Simulation summary

At the r2SCAN, against HSE06's band edges level, a tin dopant on an arsenic site (Sn_As) in Cd2Ge2AsP3 (No. 5) shows a defect's donor level, below the conduction-band bottom of 1.24 eV, a defect's acceptor level, above the valence-band top of 0.71 eV and a defect's deepest level, from the nearer band edge of 0.63 eV.
According to r2SCAN, against HSE06's band edges, a fluorine interstitial defect (F_i) in MgBeSn2P4 (No. 82) has a defect's donor level, below the conduction-band bottom of 1.38 eV, a defect's acceptor level, above the valence-band top of 0.50 eV and a defect's deepest level, from the nearer band edge of 0.50 eV.
At the r2SCAN, against HSE06's band edges level, a chlorine interstitial defect (Cl_i) in Ba2TiO4 (barium orthotitanate) (No. 139) shows a defect's donor level, below the conduction-band bottom of 1.92 eV and a defect's deepest level, from the nearer band edge of 1.37 eV.
According to a hydrogen-like model (on r2SCAN's band mass), a silver interstitial defect (Ag_i) in α-copper indium diselenide (remark: a hydrogen-like estimate) has a defect's donor level, below the conduction-band bottom of 0.00 eV and a defect's deepest level, from the nearer band edge of 0.00 eV.
According to r2SCAN+rVV10, against HSE06's band edges, P on Se's site in Se2O5 (P21/c) has a defect's donor level, below the conduction-band bottom of 4.62 eV.
At the r2SCAN, against HSE06's band edges level, a manganese dopant on a vanadium site (Mn_V) in alpha-zinc pyrovanadate (No. 15) shows a defect's donor level, below the conduction-band bottom of 2.82 eV, a defect's acceptor level, above the valence-band top of 2.92 eV and a defect's deepest level, from the nearer band edge of 1.22 eV.
At the a hydrogen-like model (on r2SCAN+rVV10's band mass) level, Sn on In's site in In2SbP (I-42d) (remark: a hydrogen-like estimate) shows a defect's donor level, below the conduction-band bottom of 0.00 eV and a defect's deepest level, from the nearer band edge of 0.00 eV.
At the r2SCAN+rVV10, against HSE06's band edges level, interstitial H in K2AgSb (Cmcm) shows a defect's donor level, below the conduction-band bottom of 0.73 eV, a defect's acceptor level, above the valence-band top of 0.96 eV and a defect's deepest level, from the nearer band edge of 0.73 eV.